Computed values

A Zn vacancy neighboring H at an interstitial site in zinc selenide ZnSe was studied in DFT-HSE06 (remark: the host may rearrange around v_Zn–H_i(+1)), where its ε(1+/1-) − E<sub>v</sub> equals 0.29 eV and its E<sub>c</sub> − ε(1+/1-) equals 2.13 eV.